We ran r2SCAN+U shifted to the HSE06 gap on Rb2TlUCl8 (P2/m) and found that its refractive index (589 nm, 21° from c) is 1.75, its refractive index along the b axis at 589 nm is 1.83 and its index of refraction at 589 nm along a principal axis tilted 21° from a is 1.85.
We ran the RPA on formation and cohesion (on r2SCAN's orbitals) on LiCaAs (Pnma) and found that its atomisation energy per atom within the random phase approximation (RPA) is 3.12 eV per atom.
We ran DFT-r2SCAN on Tl$_2$Mn$_3$S$_6$ (C2/m) and found that its ρλ along the worst axis is 46.2 ×10⁻¹⁶ Ω m² and its degree of spin polarization of the current is 100 %.
When K$_5$AgO$_2$Cl$_2$ (Cmmm) is calculated with r2SCAN+rVV10, the average Bader volume of K is 21.0 Å3, the average Bader volume of Ag is 29.2 Å3, the average Bader volume of O is 16.7 Å3 and the average Bader volume of Cl is 39.2 Å3.
When SrMgAu$_4$Al$_2$ (R$\bar{3}$m) is calculated with DFT-r2SCAN, the real relative permittivity (n² − k²) at 633 nm is -14 and the ε″(633 nm) is 15.
We ran r2SCAN + SOC on Ca$_2$CrN$_3$ (P$\bar{1}$) (remark: The undoped crystal's own electrons and holes change the coefficient by 10 μV/K or more up to 10¹⁹ per cm³ at 900 K, and the second set's often at heavier doping and lower temperature too. Those values, of which some even have their sign reversed, hang on the gap, and on giving electrons and holes the same relaxation time. r2SCAN usually makes a gap too narrow. HSE06 gives these bands a gap of 2.04 eV) and found that its intrinsic thermopower at 600 K is -377 μV K⁻¹ and its intrinsic thermopower at 900 K is -317 μV K⁻¹.
When TlW$_2$MoO$_8$ (P$\bar{3}$m1) is calculated with r2SCAN+U, the spacing between the uppermost valence band and the next one of like spin is 0.13 eV.
We ran DFT-r2SCAN on La3AgSiS7 (P63) and found that its maximum longitudinal piezoelectric stress coefficient is 0.39 C/m², its effective d$_{33}$ along the optimum direction is 7.2 pC/N, its highest piezoelectric d constant for shear deformation is 10.7 pC/N, its magnitude of the hydrostatic piezoelectric strain constant is 2.3 pC/N, its largest longitudinal piezoelectric voltage constant is 49.7 mV m/N and its maximum thickness-mode electromechanical coupling coefficient k_t² is 1.0 %.
When AlS (aluminum monosulfide) (C2/m) is calculated with r2SCAN+rVV10, the density of states effective mass of holes is 1.5 m0, the VB effective density of states at 300 K is 4.6e+19 cm⁻³ and the ΔE(VB1–VB2) is 1.50 eV.
When Ba2GaBiP (P21/m) is calculated with r2SCAN+rVV10, the electronic density of states N(E$_F$) with SO coupling is 0.43 per eV per atom.
We ran r2SCAN+U on Mn$_7$(HPO$_4$)$_4$(PO$_4$)$_2$ (P$\bar{1}$) and found that its slope of E$_g$ versus pressure is -4.7 meV/GPa, its theoretical V(dE_g/dV) is 0.45 eV, its theoretical slope of the minimum direct gap vs. ln(V/V$_0$) is -0.43 eV, its normalized volume derivative of the magnetic moment, (V/M)(dM/dV) is 0.04 and its inverse volume compressibility is 95.0 GPa.
When Zr$_6$NiGa$_2$ (P$\bar{6}$2m) is calculated with DFT-r2SCAN, the shear modulus of elasticity is 54.4 GPa, the E is 141 GPa, the transverse contraction ratio is 0.29, the calculated density is 6.90 g/cm3, the inverse volume compressibility is 114 GPa and the universal anisotropy index A^U is 0.01.
We ran DFT-r2SCAN on the (101) face of Mn$_3$As$_2$ (C2/m) (terminated by a half-occupied layer of Mn, with a half-occupied layer of Mn, As, As, 2 Mn, a half-occupied layer of Mn, a half-occupied layer of Mn and As beneath) and found that its atom-projected moment m of the Mn atoms closest to the surface is 4.00 Bohr magnetons.
When CsAgPb$_2$Cl$_6$ (P1) is calculated with r2SCAN+rVV10, the first-neighbor distance r(Ag–Cl) is 2.57 angstrom, the first-neighbor distance r(Pb–Cl) is 2.77 angstrom and the first-neighbor distance r(Cs–Cl) is 3.36 angstrom.
When V$_2$Ru (I4/mmm) is calculated with DFT-r2SCAN, the unscreened plasma energy of the conduction electrons is 5.76 eV, the minimum unscreened plasma energy over polarizations is 5.23 eV, the lowest-energy plasmon is 10.69 eV, the solar energy absorption of an opaque layer is 37 %, the daylight transmission at 10 nm thickness is 10 % and the width of the energy range where the principal components of Re ε differ in sign is 0.00 eV.
When n-type carriers in ordered Hg$_{0.5}$Cd$_{0.5}$Te$_{0.5}$Se$_{0.5}$ (R3m) is calculated with r2SCAN + SOC (remark: The undoped crystal's own electrons and holes change the coefficient by 10 μV/K or more up to 10¹⁸ per cm³ at 300 K, up to 10¹⁹ at 600 K and up to 10¹⁹ at 900 K, and the second set's often at heavier doping and lower temperature too. Those values hang on the overlap, and on giving electrons and holes the same relaxation time. r2SCAN can close a real gap. HSE06 gives these bands a gap of 0.10 eV), the thermoelectric power (TEP) at 900 K with doping of 1e+18 per cubic centimetre is -45 μV K⁻¹, the thermoelectric power (TEP) at 900 K with doping of 1e+19 per cubic centimetre is -78 μV K⁻¹ and the thermoelectric power (TEP) at 900 K with doping of 1e+20 per cubic centimetre is -63 μV K⁻¹.
When ordered Zn$_{0.5}$Hg$_{0.5}$Se (P3m1) is calculated with DFT-r2SCAN, the lowest optical-branch frequency at the BZ center (negative for an imaginary mode) is 16.34 1/cm.
We ran r2SCAN+U on BaCe(CO3)2F (R-3m) and found that its average phonon frequency of the Ba atoms is 84 1/cm, its average phonon frequency of the Ce atoms is 131 1/cm, its average phonon frequency of the C atoms is 1015 1/cm, its average phonon frequency of the O atoms is 498 1/cm and its average phonon frequency of the F atoms is 194 1/cm.
We ran r2SCAN with HSE06's shift on amorphous Zn$_{24.5}$Sn$_{17}$O$_{58.5}$ (remark: a learned potential made the glass) and found that its refractive index at 633 nm is 2.075.
When NaBeSb (P$\bar{6}$m2) is calculated with DFT-r2SCAN, the lowest optical-branch frequency at the BZ center (negative for an imaginary mode) is 104.0 1/cm.
We ran DFT-r2SCAN on YMgAlGe2 (P3m1) and found that its bulk resistivity at room temperature is 62.0 μΩ·cm.
When CoTi$_6$N$_3$ (P2$_1$/m) is calculated with DFT-r2SCAN, the EFG tensor eigenvalue V$_{zz}$ for Co is -4.73 ×10²¹ V/m², the η$_Q$(Co) is 0.71, the absolute value of the nuclear quadrupole coupling constant of cobalt is 48.0 MHz and the highest nuclear quadrupole resonance frequency of cobalt is 9.74 MHz.
When a fluorine-for-oxygen substitution in RbSmO$_2$ (R$\bar{3}$m) is calculated with DFT-HSE06 (remark: further charges may be stable; 4f levels left out), the (+1/0) thermodynamic transition level above the valence band edge is 4.90 eV and the (+1/0) thermodynamic transition level below the conduction band edge is 0.03 eV.
When TiWB$_2$ (Amm2) is calculated with DFT-PBEsol, the 300 K nanowire resistivity for a square cross section 8 nm on a side is 25.5 μΩ·cm.
When ScTiZr$_6$Cu$_4$ (I4mm) (-2.4% biaxial strain in the (001) plane) is calculated with DFT-PBEsol, the volume is 17.8 Å^3/atom.
We ran DFT-r2SCAN on HfZrGe (I4/mmm) and found that its Hf 5d PDOS per atom integrated over occupied states is 3.2, its E$_F$-referenced center of mass of the occupied Hf 5d partial DOS is -1.84 eV, its Zr 4d PDOS per atom integrated over occupied states is 3.0, its E$_F$-referenced center of mass of the occupied Zr 4d partial DOS is -1.73 eV, its Ge 4s PDOS per atom integrated over occupied states is 1.3 and its E$_F$-referenced center of mass of the occupied Ge 4s partial DOS is -8.93 eV.
We ran DFT-r2SCAN on Ni$_8$PdS$_8$ (Fm$\bar{3}$m) and found that its first-neighbor distance r(Ni–S) is 2.14 angstrom and its first-neighbor distance r(Pd–S) is 2.54 angstrom.
We ran DFT-r2SCAN on the (100) face of BaZnO$_2$ (barium zincate) (Pnma) (6.0 Å film) and found that its theoretical electronic band gap is 1.98 eV.
We ran G0W0 with the Bethe-Salpeter equation (from r2SCAN) on ordered Ge$_{0.75}$Si$_{0.25}$O$_2$ (Cmmm) and found that its theoretical E$_g$^opt (G0W0+BSE) is 5.02 eV, its G0W0-BSE energy of the first direct exciton is 5.02 eV and its theoretical electron–hole binding energy counted in the optical gap E$_{opt}$ is 0.26 eV.
We ran r2SCAN + SOC on SnP$_4$ (P2$_1$/c) (remark: The undoped crystal's own electrons and holes change the coefficient by 10 μV/K or more up to 10²⁰ per cm³ at 300 K, up to 10²⁰ at 600 K and up to 10²¹ at 900 K, and the second set's often at heavier doping and lower temperature too. Those values, of which some even have their sign reversed, hang on the overlap, and on giving electrons and holes the same relaxation time. r2SCAN can close a real gap. HSE06 gives these bands no gap) and found that its intrinsic thermopower at 300 K is -27 μV K⁻¹, its intrinsic thermopower at 600 K is -20 μV K⁻¹ and its intrinsic thermopower at 900 K is -7 μV K⁻¹.
We ran DFT-r2SCAN on Tm(SeO3)Cl (Pnma) (remark: without LO-TO splitting) and found that its ω$_{max}$(Γ) is 882 1/cm.
When HfTi3O8 (P-1) (at 600 K) is calculated with DFT-r2SCAN, the lattice contribution to the thermal conductivity parallel to a is 2.6 W/(m·K), the b-axis lattice thermal conductivity is 2.5 W/(m·K) and the lattice thermal conductivity along [001] is 2.8 W/(m·K).